Calculated properties

r2SCAN+rVV10 gives MgGeI4 (space group C2/m) a valence-band density-of-states effective mass of 1.5 m_0, a valence-band effective DOS at 300 K of 4.4e+19 per cm³ and a ΔE(VB1–VB2) of 0.84 eV.
r2SCAN+U+rVV10 gives Mn(HSO4)2·H2O (space group P21/c) a valence-band density-of-states effective mass of 12 m_0, a valence-band effective DOS at 300 K of 1e+21 per cm³ and an energy separation to the next valence band of the same spin of 0.00 eV.
r2SCAN+U+rVV10 gives MoO(OH) (space group P21/m) a valence-band density-of-states effective mass of 1.6 m_0, a valence-band effective DOS at 300 K of 4.9e+19 per cm³ and an energy separation to the next valence band of the same spin of 0.41 eV.
r2SCAN+rVV10 gives RuCuBr6 (space group C2/m) a valence-band density-of-states effective mass of 5.8 m_0, a valence-band effective DOS at 300 K of 3.5e+20 per cm³ and an energy separation to the next valence band of the same spin of 0.00 eV.
r2SCAN+rVV10 predicts that Ta2MnS6 (space group C2/m) has a valence-band density-of-states effective mass of 6.0 m_0, a valence-band effective DOS at 300 K of 3.7e+20 per cm³ and an energy separation to the next valence band of the same spin of 0.06 eV.
r2SCAN+rVV10 predicts that BiICl4 (space group C2/c) has a valence-band density-of-states effective mass of 2.7 m_0, a valence-band effective DOS at 300 K of 1.1e+20 per cm³ and a ΔE(VB1–VB2) of 0.15 eV.
r2SCAN+rVV10 gives Zn2O2F4 (space group Cm) a valence-band density-of-states effective mass of 13 m_0, a valence-band effective DOS at 300 K of 1.2e+21 per cm³ and an energy separation to the next valence band of the same spin of 0.14 eV.
r2SCAN+rVV10 predicts that OsAgCl5 (space group C2/c) has a valence-band density-of-states effective mass of 9.1 m_0, a valence-band effective DOS at 300 K of 6.9e+20 per cm³ and an energy separation to the next valence band of the same spin of 0.00 eV.